Compound	Symmetry	System	Method	Remark	Result
orthorhombic Pd₅PtAl₆	Immm	-	r2SCAN	-	DOS(EF) 0.30 per eV per atom
cubic Sr₂LuUO₆	Fm3̄m	-	r2SCAN+U	-	energy above hull (E_hull) 82 meV atom⁻¹; density 7.22 g cm⁻³
trigonal MgCaNi₂P₂	P3̄m1	-	HSE06	-	computed band gap Eg 0.00 eV
monoclinic Rb₂PaCl₄F₂	C2/m	-	r2SCAN+rVV10	-	conduction-band effective mass 9.40 m_e
triclinic Li₄MoO₅	P1̄	(0 1 0)-oriented surface	r2SCAN+U	-	VBM depth below vacuum 5.86 eV
rhombohedral LuAgSSe	R3̄m	(112̄0) in-plane biaxial strain of -1.5%	r2SCAN	-	total energy per atom referenced to zero strain 2.039 meV atom⁻¹; average of the two in-plane principal stresses (tension taken as positive) -0.980 GPa
orthorhombic Ba₂Br₅	Ibam	(001) in-plane biaxial strain of -2.25%	HSE06	-	N(E) within ~0.4 eV of EF 0.181 states/eV per atom; total energy per atom referenced to zero strain 5.678 meV atom⁻¹; average of the two in-plane principal stresses (tension taken as positive) -1.285 GPa
Ba2Cu2CoO2S2	I4/mmm	(001) surface, ending in half a plane of Cu over S	r2SCAN	-	surface energy 0.83 J/m2
TaBO4	I41/amd	-	r2SCAN	-	maximum phonon wavenumber 1166 cm-1; ωLO,max at Γ 1165 cm-1; average phonon frequency 545 cm-1; Debye temperature from the first moment of the phonon density of states 1045 K; maximum phonon gap 35 cm-1; phonon zero-point energy EZP 101.3 meV atom⁻¹
monoclinic MgNi₂Cl₆	C2/m	-	r2SCAN+U+rVV10 shifted to the HSE06 gap	-	n(0) 1.84; electronic contribution to the dielectric constant 3.40; refractive index at a wavelength of 589 nm 1.88; long-wavelength refractive-index anisotropy 0.058; birefringence at a wavelength of 589 nm 0.065; Abbe number 34
hexagonal CoPdNi₂	P6̄m2	-	PBEsol	-	polycrystalline longitudinal elastic wave velocity vl 5.715 km s⁻¹; polycrystalline transverse sound velocity 2.851 km s⁻¹; θD from the mean sound velocity 420.0 K
rhombohedral SrHgI₂	R3̄m	-	r2SCAN+rVV10	-	Hg 5d PDOS per atom integrated over occupied states 10; occupied Hg 5d band center relative to the valence band maximum -4.12 eV; I 5p PDOS per atom integrated over occupied states 5.7; occupied I 5p band center relative to the valence band maximum -1.95 eV
4H-SiC	P63mc	P on C's site next to vanadium (V, which isn't a vacancy) on Si's site	r2SCAN	at or just beyond a band edge in HSE06	ε(0/−1) − Ev 2.83 eV
β-zirconium monosilicide	Cmcm	holes in the valence band	r2SCAN with spin–orbit coupling	The undoped crystal's own electrons and holes change the coefficient by 10 μV/K or more up to 10²¹ per cm³ at 300 K, up to 10²¹ at 600 K and up to 10²¹ at 900 K, and the second set's often at heavier doping and lower temperature too. Those values, of which some even have their sign reversed, hang on the overlap, and on giving electrons and holes the same relaxation time. HSE06 gives these bands no gap	600 K Seebeck coefficient when doped to 1e+18 carriers per cubic centimeter -23 uV/K; 600 K Seebeck coefficient when doped to 1e+19 carriers per cubic centimeter -23 uV/K; 600 K Seebeck coefficient when doped to 1e+20 carriers per cubic centimeter -23 uV/K; 600 K Seebeck coefficient when doped to 1e+21 carriers per cubic centimeter -23 uV/K
monoclinic Mg₅Rh	C2/m	-	r2SCAN	-	imaginary part of the interband dielectric function at 3 eV 10; imaginary part of the interband dielectric function at 5 eV 2.6
hexagonal Zn₄OF₆	P6₃mc	-	r2SCAN	-	mean atomic volume 10.3 Å³/atom